With r²SCAN, we obtain for VMnSr₃O₆ (space group R3̄c, rhombohedral) (remark: another spin order may be lower) a net moment per formula unit of 4.00 μB. Calculations on TaMn2SiC2 (space group P63/mmc) with r²SCAN (remark: the magnetic order is undecided) yield a total magnetization of 0.00 μB per formula unit.